Computed values

[r2SCAN+SOC] K₂Al₂Po₃Te (Fmm2): E_f = -0.7 eV atom⁻¹
[r2SCAN+U] LiMgCrF₆ (P3̄1c): hull distance = 11 meV per atom, density ρ = 3.53 g/cm^3
[r2SCAN] BaMg₄ (I4/mmm): Fermi-level DOS projected onto Ba 5d orbitals (per eV per Ba atom) = 1.09
[HSE12+SOC] In7P3AsSb3 (R3m): calculated band-gap energy = 0.0 eV
[LDA] Ca₂I₃Br (P3̄m1): directionally averaged hole effective mass (harmonic mean) = 0.561 m0
[r2SCAN] CuAl2-type Ta₂Ni: 300 K resistivity of 8-nm-wide square nanowires calculated with the r²SCAN functional = 37.6 μΩ·cm
[r2SCAN] Nd₃FeGaS₇ (P6₃): shear modulus = 29.0 GPa, elastic modulus = 75.3 GPa, Poisson ratio = 0.30, density ρ = 4.92 g/cm^3, bulk modulus = 62.4 GPa, universal anisotropy = 0.26
[PBEsol] Ta₃Au₃Zn₃Al₂Ga (P1̄): D(E) averaged from about 0.4 eV below to about 0.4 eV above E_F = 0.402 states/eV per atom
[r2SCAN] Ti2NiIr2CuGa2 (P-4m2): magnetization M = 0.0 μB/atom
[G0W0@r2SCAN] Ra2PbTiO6 (Amm2): fast impact-ionisation onset E_onset (electrons, G0W0) = 10.0 eV, calculated G₀W₀ bandgap E_g entering the impact ionisation rates = 1.71 eV, G0W0 onset of fast hole-initiated impact ionisation = 3.3 eV, one-shot GW lifetime of electrons 15 eV above the bottom of the conduction band = 2.18 fs
[rVV10] NaCaB5O6(OH)6·5H2O (P-1): elastic stiffness c33 = 70.9 GPa, elastic stiffness c44 = 19.7 GPa, elastic stiffness c66 = 14.8 GPa
[r2SCAN+rVV10 shifted to the HSE06 gap] C₃H₇O₅P (P2₁/c): energy at which direct absorption first reaches 1 per micrometre = 7.65 eV, calculated E_onset − E_g = 0.74 eV, energy at which direct absorption first reaches 10 per micrometre = 8.35 eV, direct absorption coefficient at 589 nm = 0.00 per μm, ideal PCE at 0.5 μm absorber thickness (direct transitions only) = 0.0 %
[r2SCAN] V₃Pd contact to gallium nitride (0001): specific interface energy γ_i = 0.46 J m⁻²
[r2SCAN] Mg₃Pd₄In₄ (Immm): 400–700 nm absorption cross section per volume of a sphere in water in the small-particle limit = 19 μm²/μm³, 700–1350 nm absorption cross section per volume of a sphere in water in the small-particle limit = 3.0 μm²/μm³
[HSE06 with spin–orbit coupling] barium tetragermanate-type BaSi₄O₉ (P321), hole-type charge carriers: Seebeck coefficient at 600 K and a carrier concentration of 1e+18 cm⁻³ = 730 μV K⁻¹, Seebeck coefficient at 600 K and a carrier concentration of 1e+19 cm⁻³ = 531 μV K⁻¹, Seebeck coefficient at 600 K and a carrier concentration of 1e+20 cm⁻³ = 334 μV K⁻¹, Seebeck coefficient at 600 K and a carrier concentration of 1e+21 cm⁻³ = 143 μV K⁻¹
[M06-SX] NaCl-type indium monophosphide, -0.75% uniaxial strain along [111]: D(E) averaged from about 0.2 eV below to about 0.2 eV above E_F = 0.376 states/eV per atom, avg. Fermi velocity v_F = 8.564 10⁵ m/s, total energy per atom referenced to zero strain = 0.543 meV per atom, uniaxial stress (tension positive) = -0.771 GPa
[r2SCAN] LaAg₆Sn₆ (Immm): average La Bader charge = 1.40 e, average Ag Bader charge = -0.21 e, average Sn Bader charge = -0.02 e
[r2SCAN] Fe2Al (I4/mmm), (100) surface, 7.2 Å film: magnetization M = 1.7 μB/atom
[r2SCAN] Y6MgSi2S14 (P3): shear modulus = 37 GPa, elastic modulus = 95 GPa
[r2SCAN] Mg4Au2Ga5 (P2/m): atomic volume = 18 Å3/atom
[r2SCAN] Y2ZrAg3 (P-3m1): ρλ figure of merit for c-axis transport = 14.53 10⁻¹⁶ Ω m²
[PET-OMat-S+D3(BJ) (machine-learned potential)] Mg₄Zn₄S₇Se (P3m1): atomic volume = 21 Å3/atom
[r2SCAN] Si(111)/Er₃Si₅(0001) heterointerface with Al atoms occupying Si sites, 1.3×10¹⁴ per cm² (remark: an idealized interface; this method failed its lab check): ΔΦ_Bn (doped − undoped) = 0.23 eV
[r2SCAN] Sc₂Pd₄GaSi (Amm2): Fermi-level DOS projected onto Sc 3d orbitals (per eV per Sc atom) = 0.50, Fermi-level DOS projected onto Pd 4d orbitals (per eV per Pd atom) = 0.11, Fermi-level DOS projected onto Ga 4s orbitals (per eV per Ga atom) = 0.028, Fermi-level DOS projected onto Ga 4p orbitals (per eV per Ga atom) = 0.35, Fermi-level DOS projected onto Si 3p orbitals (per eV per Si atom) = 0.30
[r2SCAN] BeGeN₂ (Pna2₁): B/G = 1.32, longitudinal wave velocity = 9.19 km s⁻¹, transverse acoustic velocity = 5.64 km s⁻¹, average sound velocity = 6.22 km s⁻¹, Debye temp. = 885 K, lower limit of lattice thermal conductivity = 2.6 W/(m K)
[r2SCAN] MgIn₂GeN₄ (I4̄2m), interstitial phosphorus (Pᵢ) (remark: may include the filling of a band, with the framework broken): P–host binding energy for a single guest atom = -4.28 eV
[r2SCAN] orthorhombic dicobalt phosphide: E_f = -0.4 eV atom⁻¹ [experiment: formation enthalpy = -45 kcal/mol (298 K)]
[r2SCAN+rVV10] Cs₂Hg₂NpSe₅ (P2/c): E_f = -1.1 eV atom⁻¹
[r2SCAN] BaPt(PO₄)₂ (C2/m): electronic contribution to the dielectric constant = 3.53, ε_ionic = 5.32, refr. index = 1.88, Δn = 0.111, reflectance in the transparent region below the gap = 0.093, electronic polarizability = 17.7 Å³ per formula unit
[PBEsol] La6IrO12 (R-3), +1.6% uniaxial strain along [0001]: magnetization M = 0.2 μB/atom
[HSE06] SrSbBr (P21/m): calculated band-gap energy = 0.0 eV
[r2SCAN] La₂Ga₂Si (Cmcm) (remark: metallic, and in good metals electrons carry most of the heat): B/G = 1.56, longitudinal wave velocity = 4.69 km s⁻¹, transverse acoustic velocity = 2.75 km s⁻¹, average sound velocity = 3.05 km s⁻¹, Debye temp. = 312 K, lower limit of lattice thermal conductivity = 0.67 W/(m K)